Calculated properties

Compound & Symmetry & System & Method & Remark & Result & experimental value \\
\hline
Nb₂Ca₄O₉ & No. 14 & Ca-site La (La_Ca), on the 4e position, fractional coordinates 0.29, 0.5, 0.77 & DFT-HSE06 & further charges may be stable & donor level (+1/0) above E_v 4.53 eV; donor level (+1/0) below E_c 0.42 eV & - \\
BaAl2TeO6 & C2/c & - & DFT-r2SCAN & - & zz component of the Ba electric-field-gradient tensor in its principal axis system -7.88 ×10²¹ V/m²; EFG asymmetry parameter η at the Ba site 0.49; modulus of the barium nuclear quadrupole coupling e²Qq/h 45.0 MHz; Ba NQR frequency ν_NQR (highest line) 23.4 MHz; zz component of the Al electric-field-gradient tensor in its principal axis system 1.92 ×10²¹ V/m²; EFG asymmetry parameter η at the Al site 0.59 & - \\
Mg3Ga2S6 & R3 & electrons & HSE06 + SOC & - & maximum S²σ/τ at 300 K 2.3 ×10¹⁰ W/(m K² s); maximum S²σ/τ at 600 K 6.2 ×10¹⁰ W/(m K² s); maximum S²σ/τ at 900 K 11 ×10¹⁰ W/(m K² s) & - \\
copper(II) selenide (CuSe) & No. 186 & - & DFT-r2SCAN & - & spectral position of the reflectivity minimum 490 nm; reflectivity at the bottom of the spectral dip 15 % & - \\
HfNi₂Ge & No. 194 & - & DFT-r2SCAN & - & average volume of nickel atoms by Bader partitioning 13.5 Å^3; average volume of hafnium atoms by Bader partitioning 13.1 Å^3; average volume of germanium atoms by Bader partitioning 15.9 Å^3 & - \\
ZrAsO₄F & No. 12 & p-type carriers & HSE06 + SOC & The holes are so heavy that they may hop rather than move in bands, which the calculation assumes & Seebeck coefficient at 300 K and a carrier concentration of 1e+18 cm⁻³ 785 uV/K; Seebeck coefficient at 300 K and a carrier concentration of 1e+19 cm⁻³ 587 uV/K; Seebeck coefficient at 300 K and a carrier concentration of 1e+20 cm⁻³ 388 uV/K; Seebeck coefficient at 300 K and a carrier concentration of 1e+21 cm⁻³ 189 uV/K & - \\
InZr₄SiC₂ & No. 187 & (112̄0) surface plane, d_slab = 6.6 Å & DFT-HSE06 & - & work function Φ 2.96 eV & - \\
ZnMgTeS & No. 156 & - & DFT-r2SCAN & - & κ_ph,a (300 K, r2SCAN BTE) 17.64 W/(m K); lattice thermal cond. κ_latt ∥ b (T = 300 K, r2SCAN, Boltzmann eq.) 17.64 W/(m K); c-axis phonon thermal conductivity κ_ph at T = 300 K (Boltzmann transport equation, r²SCAN meta-GGA) 10.24 W/(m K); cutoff MFP giving half of the total lattice thermal conductivity at 300 K by the BTE with the r2SCAN meta-GGA 102.0 nm; isotope-pure κ_ph at T = 300 K, averaged over directions (BTE, r2SCAN) 15.96 W/(m K); relative weight of four-phonon processes in the scattering of heat-conducting phonons at 300 K (r2SCAN Boltzmann transport) 15.1 % & - \\
Al₂NiSr & No. 63 & - & DFT-r2SCAN & - & C11 144 GPa; C12 28.2 GPa; C13 41.5 GPa; C22 81.0 GPa; C23 32.9 GPa; C33 124 GPa & - \\
monoclinic HfO2 & P21/c & W on Hf's site next to Zr on Hf's site & DFT-r2SCAN & - & E_b (> 0 is attractive) for W_Hf⁺² + Zr_Hf⁰ -> (W_Hf–Zr_Hf)⁺² 0.02 eV; E_b (> 0 is attractive) for W_Hf⁺¹ + Zr_Hf⁰ -> (W_Hf–Zr_Hf)⁺¹ 0.01 eV; E_b (> 0 is attractive) for W_Hf⁰ + Zr_Hf⁰ -> (W_Hf–Zr_Hf)⁰ 0.01 eV; E_b (> 0 is attractive) for W_Hf⁻¹ + Zr_Hf⁰ -> (W_Hf–Zr_Hf)⁻¹ -0.17 eV & - \\
BaCuPO₄F & No. 19 & - & DFT-r2SCAN & - & hull distance 0.0 meV/atom; crystal binding energy relative to isolated atoms 5.27 eV per atom; ρ 5.02 g/cm3 & - \\
Re₇U₄Si₆ & No. 229 & - & DFT-r2SCAN & - & computed VBM–CBM gap 0.00 eV & - \\
Mo₃Ta & No. 71 & +2% [001] uniaxial strain & vdW-DF3-opt1 & - & D(E) averaged from about 0.2 eV below to about 0.2 eV above E_F 0.497 states/eV per atom; mean Fermi speed 7.259 10⁵ m/s & - \\
Ba2Pt4CuZn3 & P-4m2 & - & DFT-r2SCAN & - & plasma energy 3.48 eV; Fermi velocity v_F (rms) 5.94 ×10⁵ m/s; ρ·λ 28.8 ×10⁻¹⁶ Ω m²; ω_p,min 2.54 eV; largest principal plasma frequency 3.87 eV; resistivity scaling figure of merit ρλ for the best axis 25.1 ×10⁻¹⁶ Ω m² & - \\
In₂TeSe & No. 46 & - & DFT-HSE06 & - & average electron effective mass 0.40 m0 & - \\
Sn₂AuLa & No. 11 & - & DFT-r2SCAN & - & zz component of the La electric-field-gradient tensor in its principal axis system -2.97 ×10²¹ V/m²; EFG asymmetry parameter η at the La site 0.56; modulus of the lanthanum nuclear quadrupole coupling e²Qq/h 14.8 MHz; La NQR frequency ν_NQR (highest line) 3.07 MHz & - \\
SiAsS & P-1 & - & HSE06 with spin-orbit coupling & - & ΔE_g (smallest vertical gap minus band gap, HSE06 with SOC) 0.59 eV; HSE06 band gap reduction due to spin-orbit coupling 0.00 eV & - \\
Ho3NbO7 & P-1 & - & DFT-r2SCAN & - & volume 13.0 Å3/atom & - \\
zirconium titanate (ZrTiO₄) & No. 15 & - & AFQMC on cohesion (with the RPA's size correction) & - & auxiliary-field QMC cohesive energy E_coh 7.17 eV per atom; relative correlation contribution to the cohesive energy 37 % & - \\
Rh₂DyGe₂ & No. 139 & (103) surface plane, terminated by Rh over Ge & DFT-r2SCAN & - & scalar surface stress ½ Tr f (positive if tensile) -0.1 N/m & - \\
SrLaAuSeS2 & Cmcm & - & r2SCAN+rVV10 & - & mean Bader effective charge Q_B of Sr 1.55 e; mean Bader effective charge Q_B of La 1.86 e; mean Bader effective charge Q_B of Au -0.19 e; mean Bader effective charge Q_B of Se -0.98 e; mean Bader effective charge Q_B of S -1.13 e & - \\
ScRu2 & P63/mmc & (10-11) surface, ending in ScRu over Sc & DFT-r2SCAN & - & work function Φ 3.41 eV & - \\
PbCu6O8 & Fm-3m & - & r2SCAN+U & - & ρ 5.99 g/cm3; energy above the convex hull of competing phases 22 meV/atom & density 6.1 g/cm³ (murdochite, calculated from unit cell, X-ray) \\
Cr₂Ba₂CsF₁₁ & No. 139 & - & r2SCAN+U and HSE06 & - & low-frequency dielectric constant 7.0 & - \\
PdBa₂S & No. 166 & - & DFT-HSE06 & - & volume 33.9 Å3/atom & - \\
Ni₂MnV₅ & No. 115 & double counting: fixed, bands: pbesol, kelvin: 600 & PBEsol+DMFT at 600 K with a fixed double counting, paramagnetic & - & energy gap from paramagnetic DMFT 0.0 eV; mass enhancement m*/m from DFT+DMFT 1.55; Sommerfeld coefficient γ per formula unit from DMFT 58.9 mJ/(mol K²); largest screened local moment along one axis from paramagnetic DMFT 1.03 μB; largest instantaneous local magnetic moment along one axis from DMFT 2.25 μB & - \\
Ag₃Ni₅ & No. 65 & - & DFT-r2SCAN & - & ρ 9.86 g/cm3 & - \\
NaRhF5 & C2/c & - & DFT-r2SCAN & - & zz component of the Na electric-field-gradient tensor in its principal axis system -0.41 ×10²¹ V/m²; EFG asymmetry parameter η at the Na site 0.64; modulus of the sodium nuclear quadrupole coupling e²Qq/h 1.03 MHz; Na NQR frequency ν_NQR (highest line) 0.548 MHz; zz component of the Rh electric-field-gradient tensor in its principal axis system -10.4 ×10²¹ V/m²; EFG asymmetry parameter η at the Rh site 0.65 & - \\
FePdS2 & P-6m2 & at 16 GPa & DFT-r2SCAN & doubtful & magnetization M 0.57 μB per atom & - \\
ZnNaRbBr₄ & No. 11 & - & r2SCAN+rVV10 & - & volume 31.0 Å3/atom & - \\
GeSe2 & P-3m1 & no spin & r2SCAN+rVV10 & - & E_f -0.17 eV per atom & GeSe2 (phase not stated): formation enthalpy -93.2 kJ/mol, or -0.322 eV/atom (single crystal, 298.15 K, mean of two discrepant calorimetric methods, uncertainty 12 kJ/mol, fluorine combustion) \\
In₃RhSc₂YGe₂ & No. 38 & - & DFT-r2SCAN & - & C44 49.0 GPa; C55 72.3 GPa; C66 69.0 GPa & - \\